r²SCAN+rVV10 gives orthorhombic Na2BeTe2 [Ibam] a first-neighbor distance r(Be–Te) of 2.49 Å and a first-neighbor distance r(Na–Te) of 3.14 Å.

r²SCAN+rVV10 predicts that monoclinic AsN (arsenic nitride) [Cm] has a shortest N–N distance of 1.09 Å and a shortest As–As distance of 2.47 Å.

r²SCAN+rVV10 gives monoclinic RbKBeI4 [P21/m] a first-neighbor distance r(Be–I) of 2.41 Å, a first-neighbor distance r(K–I) of 3.47 Å and a first-neighbor distance r(Rb–I) of 3.67 Å.

DFT (r2SCAN) gives tetragonal Nb2VW [P4/mmm] a first-neighbor distance r(Nb–V) of 2.78 Å and a first-neighbor distance r(Nb–W) of 2.78 Å.

DFT (r2SCAN) predicts that tetragonal CsNa2TcO4 [I-42m] has a first-neighbor distance r(Tc–O) of 1.84 Å, a first-neighbor distance r(Na–O) of 2.38 Å and a first-neighbor distance r(Cs–O) of 2.96 Å.

r²SCAN+rVV10 gives trigonal Cs3Eu2Cl9 [P-3m1] a first-neighbor distance r(Eu–Cl) of 2.59 Å and a first-neighbor distance r(Cs–Cl) of 3.70 Å.

DFT (r2SCAN) gives NaYb(BH4)4 [C2/c] a first-neighbor distance r(B–H) of 1.20 Å, a first-neighbor distance r(Yb–H) of 2.22 Å and a first-neighbor distance r(Na–H) of 2.30 Å.

DFT (r2SCAN) predicts that trigonal NaDy(SO4)2·H2O [P3121] has a first-neighbor distance r(H–O) of 0.96 Å, a first-neighbor distance r(S–O) of 1.47 Å, a first-neighbor distance r(Dy–O) of 2.36 Å and a first-neighbor distance r(Na–O) of 2.36 Å.

r²SCAN+rVV10 predicts that monoclinic KRhBr4 [C2/c] has a first-neighbor distance r(Rh–Br) of 2.47 Å and a first-neighbor distance r(K–Br) of 3.22 Å.

DFT (r2SCAN) predicts that hexagonal Gd10Si8O3 [P6/mmm] has a first-neighbor distance r(Gd–O) of 2.21 Å, a shortest Si–Si distance of 2.35 Å and a first-neighbor distance r(Gd–Si) of 2.91 Å.

r²SCAN+rVV10 gives double perovskite Cs2BiCuBr6 a first-neighbor distance r(Cu–Br) of 2.62 Å, a first-neighbor distance r(Bi–Br) of 2.86 Å and a first-neighbor distance r(Cs–Br) of 3.87 Å.

DFT (r2SCAN) predicts that tetragonal SrAu3Ge [I4mm] has a first-neighbor distance r(Au–Ge) of 2.48 Å and a first-neighbor distance r(Sr–Au) of 3.39 Å.

r²SCAN+rVV10 predicts that cubic Sc3SbTe3 [I4132] has a first-neighbor distance r(Sc–Te) of 2.91 Å and a first-neighbor distance r(Sc–Sb) of 2.93 Å.

r²SCAN+rVV10 predicts that orthorhombic Tl2AgGeCl5 [Cmc21] has a first-neighbor distance r(Ge–Cl) of 2.35 Å, a first-neighbor distance r(Ag–Cl) of 2.52 Å and a first-neighbor distance r(Tl–Cl) of 3.06 Å.

DFT (r2SCAN) predicts that orthorhombic W5RuIr6 [Immm] has a first-neighbor distance r(W–Ru) of 2.73 Å, a first-neighbor distance r(Ru–Ir) of 2.74 Å, a first-neighbor distance r(W–Ir) of 2.74 Å and a shortest W–W distance of 2.74 Å.

r²SCAN+rVV10 predicts that monoclinic Cs2NaBiBr6 [P21/c] has a first-neighbor distance r(Bi–Br) of 2.85 Å, a first-neighbor distance r(Na–Br) of 2.87 Å and a first-neighbor distance r(Cs–Br) of 3.65 Å.